Calculated properties

At the r²SCAN+rVV10 with HSE06 band edges level, interstitial Te in Al2SiTe (I-42d) (in the growth that favours it most) shows a midgap formation energy of 3.11 eV. According to r²SCAN with HSE06 band edges, a strontium self-interstitial in Sr2In2O5 (C2/m) (defect formation energy minimized over growth conditions) (remark: further charges may be stable) has a midgap formation energy of 1.68 eV. According to r²SCAN with HSE06 band edges, interstitial Al in 3C-SiC (F-43m) (in the growth that favours it most) (remark: further charges may be stable) has a midgap formation energy of 4.38 eV. According to r²SCAN+rVV10 with HSE06 band edges, P on Si's site in Cu2HgSiTe2Se2 (C2) (in the growth that favours it most) has a midgap formation energy of 1.38 eV.